AlV3O6 (aluminum vanadium oxide) (Cm) was studied in DFT (r2SCAN) (remark: another spin order may be lower), where its net moment equals 6.0 μB per formula unit.
Na2SnB3 (sodium tin boride) (R-3m) was studied in DFT (r2SCAN), where its total spin moment per formula unit equals 0.00 μB.
Within DFT (r2SCAN), NiK3SiO5 (Cmc2_1) (remark: the magnetic order is undecided) is found to have a total magnetic moment per formula unit of 1.0 μB.
MnC4N6 (P42/mnm) was studied in DFT (PBEsol) (remark: not the ground state), where its magnetic moment equals 5.00 μB/formula unit.
BeWN2 (beryllium tungsten nitride) (P6_3mc) was studied in DFT (r2SCAN), where its total spin moment per formula unit equals 0.00 μB.
Within r²SCAN+rVV10, Tl2Cd3Te4 (thallium cadmium telluride) (Ibam) is found to have a magnetic moment of 0.00 μB/formula unit.
Hf4N3 (hafnium nitride) (C2/m) was studied in DFT (r2SCAN), where its magnetic moment equals 0.00 μB/formula unit.
BaGeTeO6 (P312) was studied in r²SCAN+rVV10, where its total magnetic moment per formula unit equals 0.00 μB.
Within PBEsol+SOC, SrMnF6 (R-3m) (remark: other calculations of this phase find no net moment) is found to have a net magnetic moment of 3.00 μB per formula unit.
Ba5In4Bi5 (P4nc) was studied in r²SCAN+rVV10, where its total spin moment equals 0.00 μB/formula unit.
Within r²SCAN+rVV10, Pd5Cd2In intermetallic (I4/mmm) is found to have a total spin moment per formula unit of 0.00 μB.
Within DFT (r2SCAN), BaMg2O3 (barium magnesium oxide) (Cmc2_1) is found to have a net magnetic moment of 0.00 μB/formula unit.
Within r²SCAN+U, Tl3SrNi2F9 (thallium strontium nickel fluoride) (P-3m1) is found to have a magnetic moment of 0.00 μB per formula unit.
D019 InNi3 was studied in DFT (LDA), where its total spin moment equals 0.35 μB/formula unit.
Mn2O5P (C2/c) was studied in r²SCAN+rVV10, where its net moment equals 0.00 μB per formula unit.
Within DFT (r2SCAN), WFe4Pd (F-43m) is found to have a net moment per formula unit of 8.45 μB.
Within hybrid DFT (HSE06), KNbWO6 (potassium niobium tungsten oxide) (Ima2) is found to have a magnetic moment of 0.00 μB per formula unit.
Within r²SCAN+rVV10, BiRuTe (bismuth ruthenium telluride) (P2_1/c) is found to have a magnetic moment per formula unit of 0.00 μB.
Within DFT (r2SCAN), ZrNbB2 (zirconium niobium boride) (Amm2) is found to have a magnetic moment per formula unit of 0.00 μB.
Cs4Sn3I12 (cesium tin iodide) (Im-3m) was studied in r²SCAN+rVV10, where its magnetic moment equals 0.00 μB per formula unit.
Li6CuIn12 intermetallic (R-3) was studied in r²SCAN+rVV10, where its magnetic moment equals 0.00 μB per formula unit.
Co3Al intermetallic (I4/mmm) was studied in hybrid DFT (HSE06) (remark: another spin order may be lower), where its net moment per formula unit equals 5.21 μB.
Within DFT (r2SCAN), Ti3MgO4N2 (P1) is found to have a total spin moment of 0.00 μB/formula unit.
Within DFT (r2SCAN), SrLa4Bi4Te (strontium lanthanum bismuth telluride) (I4/mmm) is found to have a net magnetic moment of 0.00 μB per formula unit.